First-principles data

MnVO5P (#2), for T = 300 K; r²SCAN+U; size of cubic forces relative to harmonic forces in per cent for classical thermal motion: 14; percent 4-phonon contribution to τ⁻¹ of heat-carrying phonons: 6; coherence contribution to lattice thermal conductivity in percent: 5
Cs2Pt3S4 (Fmmm), at 300 K; r²SCAN+rVV10; size of cubic forces relative to harmonic forces in per cent for classical thermal motion: 20; percent 4-phonon contribution to τ⁻¹ of heat-carrying phonons: 13; coherence contribution to lattice thermal conductivity in percent: 2
Al2SiTe (#122), for T = 600 K; r²SCAN+rVV10; size of cubic forces relative to harmonic forces in per cent for classical thermal motion: 25; percent 4-phonon contribution to τ⁻¹ of heat-carrying phonons: 16; coherence contribution to lattice thermal conductivity in percent: 2
AgSi2BO6 (#15), for T = 300 K; DFT (r2SCAN); size of cubic forces relative to harmonic forces in per cent for classical thermal motion: 13; percent 4-phonon contribution to τ⁻¹ of heat-carrying phonons: 16; coherence contribution to lattice thermal conductivity in percent: 16
ordered ZnTe0.5Se0.5 (#115), for T = 600 K; r²SCAN+rVV10; size of cubic forces relative to harmonic forces in per cent for classical thermal motion: 30; percent 4-phonon contribution to τ⁻¹ of heat-carrying phonons: 28; coherence contribution to lattice thermal conductivity in percent: 2
Ga2NiTe4 (#1), for T = 600 K; r²SCAN+rVV10; size of cubic forces relative to harmonic forces in per cent for classical thermal motion: 29; percent 4-phonon contribution to τ⁻¹ of heat-carrying phonons: 17; coherence contribution to lattice thermal conductivity in percent: 7
Sr4SbNTe (#63), for T = 300 K; r²SCAN+rVV10; size of cubic forces relative to harmonic forces in per cent for classical thermal motion: 17; percent 4-phonon contribution to τ⁻¹ of heat-carrying phonons: 14; coherence contribution to lattice thermal conductivity in percent: 7
Al3O4F (#9), for T = 600 K; DFT (r2SCAN); size of cubic forces relative to harmonic forces in per cent for classical thermal motion: 15; percent 4-phonon contribution to τ⁻¹ of heat-carrying phonons: 10; coherence contribution to lattice thermal conductivity in percent: 21
antiperovskite tetramanganese nitride, for T = 600 K; DFT (r2SCAN); size of cubic forces relative to harmonic forces in per cent for classical thermal motion: 22; percent 4-phonon contribution to τ⁻¹ of heat-carrying phonons: 24; coherence contribution to lattice thermal conductivity in percent: 1
ReIn6O12 (#148), for T = 300 K; DFT (r2SCAN); size of cubic forces relative to harmonic forces in per cent for classical thermal motion: 16; percent 4-phonon contribution to τ⁻¹ of heat-carrying phonons: 8; coherence contribution to lattice thermal conductivity in percent: 37
Sn3Se2S2 (#12), for T = 300 K; r²SCAN+rVV10; size of cubic forces relative to harmonic forces in per cent for classical thermal motion: 20; percent 4-phonon contribution to τ⁻¹ of heat-carrying phonons: 14; coherence contribution to lattice thermal conductivity in percent: 9
KNiIO6 (P312), at 600 K; DFT (r2SCAN); size of cubic forces relative to harmonic forces in per cent for classical thermal motion: 19; percent 4-phonon contribution to τ⁻¹ of heat-carrying phonons: 17; coherence contribution to lattice thermal conductivity in percent: 5
NbTaZnO6 (#18), for T = 600 K; DFT (r2SCAN); size of cubic forces relative to harmonic forces in per cent for classical thermal motion: 20; percent 4-phonon contribution to τ⁻¹ of heat-carrying phonons: 9; coherence contribution to lattice thermal conductivity in percent: 38
magnesium hexafluorotitanate (#148), for T = 300 K; DFT (r2SCAN); size of cubic forces relative to harmonic forces in per cent for classical thermal motion: 18; percent 4-phonon contribution to τ⁻¹ of heat-carrying phonons: 21; coherence contribution to lattice thermal conductivity in percent: 11
SnEuTeO6 (#149), for T = 600 K; DFT (r2SCAN); size of cubic forces relative to harmonic forces in per cent for classical thermal motion: 24; percent 4-phonon contribution to τ⁻¹ of heat-carrying phonons: 8; coherence contribution to lattice thermal conductivity in percent: 11
V2Cu2BaO8 (#122), for T = 300 K; DFT (r2SCAN); size of cubic forces relative to harmonic forces in per cent for classical thermal motion: 15; percent 4-phonon contribution to τ⁻¹ of heat-carrying phonons: 9; coherence contribution to lattice thermal conductivity in percent: 30
In2SrBa2As4 (#12), for T = 300 K; r²SCAN+rVV10; size of cubic forces relative to harmonic forces in per cent for classical thermal motion: 21; percent 4-phonon contribution to τ⁻¹ of heat-carrying phonons: 6; coherence contribution to lattice thermal conductivity in percent: 7
CrNb3P6O24 (#146), for T = 300 K; r²SCAN+U; size of cubic forces relative to harmonic forces in per cent for classical thermal motion: 13
KPuO5C (#194), for T = 300 K; DFT (r2SCAN); size of cubic forces relative to harmonic forces in per cent for classical thermal motion: 15
2H-lead iodide, for T = 300 K; r²SCAN+rVV10; size of cubic forces relative to harmonic forces in per cent for classical thermal motion: 28; percent 4-phonon contribution to τ⁻¹ of heat-carrying phonons: 18; coherence contribution to lattice thermal conductivity in percent: 6
Cd3Na2Br8 (#12), for T = 300 K; r²SCAN+rVV10; size of cubic forces relative to harmonic forces in per cent for classical thermal motion: 29; percent 4-phonon contribution to τ⁻¹ of heat-carrying phonons: 19; coherence contribution to lattice thermal conductivity in percent: 30
GePS (#52), for T = 300 K; r²SCAN+rVV10; size of cubic forces relative to harmonic forces in per cent for classical thermal motion: 15; percent 4-phonon contribution to τ⁻¹ of heat-carrying phonons: 10; coherence contribution to lattice thermal conductivity in percent: 2
CrSmTeO6 (#163), for T = 600 K; r²SCAN+U; size of cubic forces relative to harmonic forces in per cent for classical thermal motion: 19; percent 4-phonon contribution to τ⁻¹ of heat-carrying phonons: 8; coherence contribution to lattice thermal conductivity in percent: 10
LaOBr (P4/nmm), at 600 K; DFT (r2SCAN); size of cubic forces relative to harmonic forces in per cent for classical thermal motion: 20; percent 4-phonon contribution to τ⁻¹ of heat-carrying phonons: 15; coherence contribution to lattice thermal conductivity in percent: 8